Calculated properties

Electrons in α-SnS in Pnma was studied in r2SCAN + SOC (remark: The undoped crystal's own electrons and holes change the coefficient by 10 μV/K or more up to 10¹⁸ per cm³ at 600 K and up to 10¹⁹ at 900 K, and the second set's often at heavier doping and lower temperature too. Those values hang on the gap, and on giving electrons and holes the same relaxation time. r2SCAN usually makes a gap too narrow. HSE06 gives these bands a gap of 0.66 eV), where its Seebeck coefficient at 900 K (doping 1e+18 per cm³) equals -128 μV/K, its Seebeck coefficient at 900 K (doping 1e+19 per cm³) equals -279 μV/K and its Seebeck coefficient at 900 K (doping 1e+20 per cm³) equals -137 μV/K.

Hole-type charge carriers in W3Te2Se4 in P-6m2 was studied in HSE06 + SOC, where its Seebeck coefficient at 900 K (doping 1e+19 per cm³) equals 345 μV/K, its Seebeck coefficient at 900 K (doping 1e+20 per cm³) equals 186 μV/K and its Seebeck coefficient at 900 K (doping 1e+21 per cm³) equals 119 μV/K.

Within r2SCAN + SOC, electron transport in potassium strontium fluorocarbonate (KSr(CO3)F) in P-6m2 is found to have a Seebeck coefficient at 900 K (doping 1e+18 per cm³) of -574 μV/K, a Seebeck coefficient at 900 K (doping 1e+19 per cm³) of -377 μV/K and a Seebeck coefficient at 900 K (doping 1e+20 per cm³) of -189 μV/K.

Within HSE06 + SOC, electron transport in SrTi2O5 (strontium titanium oxide) in Cmcm is found to have a Seebeck coefficient at 900 K (doping 1e+18 per cm³) of -765 μV/K, a Seebeck coefficient at 900 K (doping 1e+19 per cm³) of -567 μV/K, a Seebeck coefficient at 900 K (doping 1e+20 per cm³) of -369 μV/K and a Seebeck coefficient at 900 K (doping 1e+21 per cm³) of -180 μV/K.

Within HSE06 + SOC, electron transport in BaCuScTe3 (barium copper scandium telluride) in Cmcm is found to have a Seebeck coefficient at 900 K (doping 1e+18 per cm³) of -172 μV/K, a Seebeck coefficient at 900 K (doping 1e+19 per cm³) of -358 μV/K, a Seebeck coefficient at 900 K (doping 1e+20 per cm³) of -185 μV/K and a Seebeck coefficient at 900 K (doping 1e+21 per cm³) of -64 μV/K.

Within r2SCAN + SOC, electron transport in BeSnN2 (beryllium tin nitride) in Pna21 is found to have a Seebeck coefficient at 900 K (doping 1e+18 per cm³) of -455 μV/K, a Seebeck coefficient at 900 K (doping 1e+19 per cm³) of -262 μV/K and a Seebeck coefficient at 900 K (doping 1e+20 per cm³) of -104 μV/K.

Hole-type charge carriers in Sn2As2Te5 in P-3m1 was studied in r2SCAN + SOC (remark: The undoped crystal's own electrons and holes change the coefficient by 10 μV/K or more up to 10¹⁹ per cm³ at 300 K, up to 10²⁰ at 600 K and up to 10²⁰ at 900 K, and the second set's often at heavier doping and lower temperature too. Those values hang on the gap, and on giving electrons and holes the same relaxation time. r2SCAN usually makes a gap too narrow), where its Seebeck coefficient at 900 K (doping 1e+20 per cm³) equals 122 μV/K.

Within r2SCAN + SOC, electron transport in C10H18CaO5 in P-1 (remark: The electrons are so heavy that they may hop rather than move in bands, which the calculation assumes) is found to have a Seebeck coefficient at 900 K (doping 1e+18 per cm³) of -771 μV/K, a Seebeck coefficient at 900 K (doping 1e+19 per cm³) of -573 μV/K, a Seebeck coefficient at 900 K (doping 1e+20 per cm³) of -374 μV/K and a Seebeck coefficient at 900 K (doping 1e+21 per cm³) of -171 μV/K.

Electrons in NaHF2 in I4/mcm was studied in r2SCAN + SOC, where its Seebeck coefficient at 900 K (doping 1e+18 per cm³) equals -563 μV/K, its Seebeck coefficient at 900 K (doping 1e+19 per cm³) equals -366 μV/K and its Seebeck coefficient at 900 K (doping 1e+20 per cm³) equals -179 μV/K.

Hole-type charge carriers in AuLaBaTeSe2 in Cmcm was studied in r2SCAN + SOC, where its Seebeck coefficient at 900 K (doping 1e+18 per cm³) equals 637 μV/K, its Seebeck coefficient at 900 K (doping 1e+19 per cm³) equals 441 μV/K, its Seebeck coefficient at 900 K (doping 1e+20 per cm³) equals 248 μV/K and its Seebeck coefficient at 900 K (doping 1e+21 per cm³) equals 92 μV/K.

Within HSE06 + SOC, electron transport in ordered Mg0.5Cd0.5Te in I-42d is found to have a Seebeck coefficient at 900 K (doping 1e+18 per cm³) of -403 μV/K, a Seebeck coefficient at 900 K (doping 1e+19 per cm³) of -214 μV/K and a Seebeck coefficient at 900 K (doping 1e+20 per cm³) of -78 μV/K.

Within r2SCAN + SOC, electron transport in dilead trioxide (Pb2O3) in R-3 is found to have a Seebeck coefficient at 900 K (doping 1e+18 per cm³) of -680 μV/K, a Seebeck coefficient at 900 K (doping 1e+19 per cm³) of -482 μV/K, a Seebeck coefficient at 900 K (doping 1e+20 per cm³) of -287 μV/K and a Seebeck coefficient at 900 K (doping 1e+21 per cm³) of -118 μV/K.

Hole-type charge carriers in Bi2ZnPdO6 (bismuth zinc palladium oxide) in R3 was studied in HSE06 + SOC, where its Seebeck coefficient at 900 K (doping 1e+18 per cm³) equals 817 μV/K, its Seebeck coefficient at 900 K (doping 1e+19 per cm³) equals 619 μV/K, its Seebeck coefficient at 900 K (doping 1e+20 per cm³) equals 421 μV/K and its Seebeck coefficient at 900 K (doping 1e+21 per cm³) equals 229 μV/K.

Electron transport in PtGeS3 in C2/m was studied in HSE06 + SOC, where its Seebeck coefficient at 900 K (doping 1e+18 per cm³) equals -528 μV/K, its Seebeck coefficient at 900 K (doping 1e+19 per cm³) equals -332 μV/K, its Seebeck coefficient at 900 K (doping 1e+20 per cm³) equals -166 μV/K and its Seebeck coefficient at 900 K (doping 1e+21 per cm³) equals -101 μV/K.

Within r2SCAN + SOC, hole-type charge carriers in Sn6SiO8 in P63mc is found to have a Seebeck coefficient at 900 K (doping 1e+18 per cm³) of 794 μV/K, a Seebeck coefficient at 900 K (doping 1e+19 per cm³) of 596 μV/K, a Seebeck coefficient at 900 K (doping 1e+20 per cm³) of 397 μV/K and a Seebeck coefficient at 900 K (doping 1e+21 per cm³) of 196 μV/K.

Electron transport in Ag2SiS3 in Cmc21 was studied in HSE06 + SOC, where its Seebeck coefficient at 900 K (doping 1e+18 per cm³) equals -467 μV/K, its Seebeck coefficient at 900 K (doping 1e+19 per cm³) equals -273 μV/K and its Seebeck coefficient at 900 K (doping 1e+20 per cm³) equals -112 μV/K.